[mBEEF] PtCo3Fe [P2_1/m, no. 11]: density of states within about 0.2 eV of the Fermi energy = 0.689 states/eV per atom, spin polarization near the Fermi level = -54.67 %, max. atomic spin moment ms = 3.054 μ_B
[r2SCAN meta-GGA] Al2ScN3 [P-6m2, no. 187], V_N^{0} defect (next to 3 Al and 2 Sc), 48-atom supercell: total spin moment ms of the cell = 1 μ_B, max. atomic spin moment ms = 0.038 μ_B
[HSE06 hybrid DFT] OsRbCsF6 [P312, no. 149]: computed minimum direct band gap = 2.30 eV
[WC] CdLaMg2P3 [P6_3/mmc, no. 194] (remark: doubtful: it includes the strain energy of another functional's geometry): E_f = -0.78 eV atom⁻¹
[GGA-PBEsol] KAgF2 [P63/mmc]: average high-frequency dielectric constant = 2.791, directionally averaged long-wavelength refractive index = 1.671, extraordinary minus ordinary refractive index = -0.042
[r2SCAN meta-GGA] Y2CoIr3Si4 [P-4m2]: per-atom electron population of the occupied Si(3p) states = 2.8, centroid of the occupied Si 3p PDOS (EF = 0) = -4.19 eV
[GGA-PBEsol] Sn2YAl [I4/mmm, no. 139], lattice fixed to that of MgYSn2: softest optical mode frequency at q = 0 (negative if unstable) = 73.14 cm⁻¹, ab-plane electron-phonon resistivity at 300 K = 17.18 μΩ·cm, ρc (phonon-limited, 300 K) = 24.34 μΩ·cm, λ = 0.511, mean free path of electrons at 300 K = 7.900 nm
[r2SCAN+rVV10] Sc2LaRb3Se6 [C2/m, no. 12]: principal component of the electric field gradient at the lanthanum site = 6.19 ×10²¹ V/m², electric field gradient asymmetry η at the lanthanum nucleus = 0.08, unsigned quadrupole coupling constant (QCC) of La = 30.8 MHz, highest-frequency La NQR line = 6.60 MHz, principal component of the electric field gradient at the scandium site = 0.31 ×10²¹ V/m², electric field gradient asymmetry η at the scandium nucleus = 0.27
[SG4] AuSr2LiO4 [P4/mmm, no. 123]: softest optical mode frequency at q = 0 (negative if unstable) = 99.30 cm⁻¹
[r2SCAN meta-GGA] YSeO3F [P2_1/m, no. 11], V_O^{0} defect, Wyckoff position 2e at (0.08, 0.25, 0.48), O-rich limit: formation energy before relaxation = 3.33 eV, ΔM_tot = 0.0 μ_B
[HSE06 hybrid DFT] Hf4CN3 [Cmmm, no. 65]: density of states within about 0.2 eV of the Fermi energy = 0.217 states/eV per atom
[Meep, on r2SCAN with the gap of HSE06] Ga2CaBa5N6 [P1, no. 1]: extinction ratio of the wire grid at 193 nm = 31.9 dB, wire-grid transmission for the passed polarisation at 193 nm = 29 %
[DFT-LDA] HfReSi [P-62m], on the lattice of TaReSi: density of states within about 0.2 eV of the Fermi energy = 0.256 states/eV per atom
[r2SCAN+rVV10] ScCsGeS3 [P2_1/m, no. 11], temperature: 600 K: median heat-carrier MFP = 4.9 nm, median vg (heat carriers) = 2.0 km s⁻¹, median heat-carrier lifetime = 3.3 ps
[GGA-PBEsol] LiHSe [Pmc2_1, no. 26]: volumetric mass density = 2.722 g/cm3, mean nearest-neighbour distance = 1.853 Å, unit cell dimension a = 6.366 Å, unit-cell parameter b = 4.081 Å, unit-cell parameter c = 8.163 Å, mean first-shell distance ⟨R⟩ for the Se site = 1.487 Å
[r2SCAN+rVV10] orthorhombic CsS(011) deposited on cubic GaAs(110): work of separation = 0.377 J m⁻², minimum atom–atom distance between film and substrate = 2.63 Å, interface dipole barrier = -2.04 eV